First-principles data

Q: What does r2SCAN + SOC give for electrons in NbSb2 (C2/m) (remark: The undoped crystal's own electrons and holes change the coefficient by 10 μV/K or more up to 10²⁰ per cm³ at 300 K, up to 10²⁰ at 600 K and up to 10²¹ at 900 K, and the second set's often at heavier doping and lower temperature too. Those values hang on the overlap, and on giving electrons and holes the same relaxation time. HSE06 gives these bands no gap)?
A: The largest ratio of power factor to scattering time at 300 K is 7.5 ×10¹⁰ W/(m K² s), the largest ratio of power factor to scattering time at 600 K is 17 ×10¹⁰ W/(m K² s) and the largest ratio of power factor to scattering time at 900 K is 19 ×10¹⁰ W/(m K² s).

Task: estimate the HSE06 + SOC result for holes in Bi3InO6 (R-3).
Answer: largest ratio of power factor to scattering time at 300 K 12 ×10¹⁰ W/(m K² s), largest ratio of power factor to scattering time at 600 K 14 ×10¹⁰ W/(m K² s) and largest ratio of power factor to scattering time at 900 K 15 ×10¹⁰ W/(m K² s)

Task: estimate the HSE06 + SOC result for holes in BaSr2AsN (P4/mmm).
Answer: highest power factor normalised by the relaxation time at 300 K with a Seebeck coefficient of magnitude no less than 100 microvolts per K 4.6 ×10¹⁰ W/(m K² s) and highest power factor normalised by the relaxation time at 600 K with a Seebeck coefficient of magnitude no less than 100 microvolts per K 27 ×10¹⁰ W/(m K² s)

Q: What does HSE06 + SOC give for holes in quartz-type BPO4?
A: The largest ratio of power factor to scattering time at 300 K is 20 ×10¹⁰ W/(m K² s) and the largest ratio of power factor to scattering time at 900 K is 27 ×10¹⁰ W/(m K² s).